Cs2CoO3 (Cmce) by r2SCAN+U → unit cell volume 1040 Å³, number of formula units Z 8
GaIrSc (Pnma) by r2SCAN → cell volume 203.4 Å³, number of formula units Z 4, volume per atom 16.95 Å³
InTlSeS (R3m) by r2SCAN → volume of the conventional unit cell (hexagonal axes) 308.9 Å³, number of atoms in the cell 12, volume per atom 25.74 Å³
PdRuV (P4/nmm) by r2SCAN → unit cell volume 83.88 Å³, number of formula units Z 2, volume per atom 13.98 Å³
NaCsB2Se6 (P1) by r2SCAN+rVV10 → volume of the conventional unit cell 264.4 Å³, number of formula units Z 1, volume per atom 26.44 Å³
TiLiNaCl6 (R-3) by r2SCAN+rVV10 → unit cell volume (hexagonal axes, Z = 6) 1202 Å³
InCd2AgSe4 (I-42m) by PBEsol → unit cell volume 443.2 Å³, number of formula units Z 2
ZnCd2SSe2 (Imm2) by r2SCAN → volume of the conventional unit cell (Z = 2) 305.2 Å³
SnZrSi (P4/nmm) by r2SCAN → unit-cell volume 123.3 Å³, number of formula units Z 2, volume per atom 20.55 Å³
AlB2-type TiB2 (P6/mmm) by HISS → conventional cell volume 24.87 Å³, number of formula units Z 1, volume per atom 8.289 Å³
WY6O12 (R-3) by PBEsol → volume of the unit cell (hexagonal axes) 756.2 Å³, number of formula units Z 3
AgCaSb (F-43m) by PBEsol → volume of the unit cell (Z = 4) 303.1 Å³
cristobalite-type BAsO4 by PBEsol → cell volume (Z = 2) 139.3 Å³, volume per atom 11.61 Å³
In3As2Sb (F222) by PBEsol → conventional cell volume 727.6 Å³, number of atoms in the cell 24
RuNb4Ta4 (I4/mmm) by PET-OMat-S (machine-learned potential) → volume of the conventional unit cell (Z = 2) 319.3 Å³, volume per atom 17.74 Å³
rutile SnO2 by rigid-ion Morse (force field) → unit cell volume (Z = 2) 71.80 Å³
Bi2Mg2Ba (P-3m1) by PBE → unit cell volume (Z = 1) 173.9 Å³, volume per atom 34.77 Å³
TaScO4 (Cmmm) by PBEsol → cell volume V (12 atoms) 142.0 Å³, volume per atom 11.84 Å³
TiSrO3 (R-3c) by HSEsol → conventional cell volume (hexagonal axes, 30 atoms) 345.9 Å³, volume per atom 11.53 Å³
FeSnSr2O6 (Fm-3m) by LAK → unit-cell volume (Z = 4) 506.0 Å³, volume per atom 12.65 Å³
black P by r2SCAN+D3(BJ) → cell volume 155.4 Å³, number of atoms in the cell 8, volume per atom 19.43 Å³
LuLi4O2F3 (R3m) by HSE06 → unit cell volume (hexagonal axes, Z = 3) 339.9 Å³
LiN3 (R-3m) by LDA → unit cell volume (hexagonal axes, Z = 3) 121.8 Å³
ReCsN2F2 (C2/c) by PBEsol → cell volume V 449.8 Å³, number of formula units Z 4, volume per atom 18.74 Å³